## orthorhombic AcH(CN2) (Cmcm, no. 63)
r2SCAN results
unit cell volume (Z = 4): 291.0 Å³

## monoclinic RuCu7Bi7SrO8Se8 (Pm, no. 6)
r2SCAN results
volume of the conventional unit cell (Z = 1): 568.3 Å³

## cubic W-Ni compound W3Ni (Pm-3m, no. 221)
PBEsol results
conventional cell volume: 57.55 Å³
number of formula units Z: 1

## orthorhombic CaAl2Si2O7(OH)2·H2O (Cmcm, no. 63)
HSE06 results
volume of the conventional unit cell: 677.2 Å³
number of formula units Z: 4

## HfZrTiN3 (P3m1)
PBEsol results
unit cell volume (Z = 1): 65.07 Å³

## CaPr5C2Br9 (Cm)
r2SCAN results
unit-cell volume (Z = 2): 1120 Å³

## monoclinic ordered In0.5Ga0.5P0.5Sb0.5 (Pm, no. 6)
PBE+D4 results
unit cell volume: 217.6 Å³
number of atoms in the cell: 8

## Hg2PdCu3 (P-3m1)
HSE06 results
unit cell volume (6 atoms): 92.03 Å³

## orthorhombic GeSi2O6 (C222, no. 21)
PBE results
conventional cell volume: 267.1 Å³
number of atoms in the cell: 18

## hexagonal Th-Ag compound ThAg2 (P6/mmm, no. 191)
r2SCAN results
unit cell volume: 68.67 Å³
number of atoms in the cell: 3

## CSi7 (P3m1)
PET-OMAD-S (machine-learned potential) results
cell volume (8 atoms): 139.4 Å³

## tetragonal beryllium magnesium telluride (Be4MgTe5) (I-4m2, no. 119)
GFN1-xTB (tight binding) results
conventional cell volume: 446.9 Å³
number of formula units Z: 2

## Ba3CaRe2O9 (P-3m1)
r2SCAN results
volume of the unit cell (15 atoms): 211.5 Å³

## monoclinic Zn5BeS4Te2 (Cm, no. 8)
PBEsol results
unit cell volume: 503.5 Å³
number of formula units Z: 2

## MgZn5Te6 (P3m1)
PBEsol results
volume of the conventional unit cell: 345.1 Å³
number of atoms in the cell: 12

## tetragonal tin lead telluride (Sn4PbTe5) (I4/m, no. 87)
PET-OMAD-S (machine-learned potential) results
cell volume (Z = 2): 629.5 Å³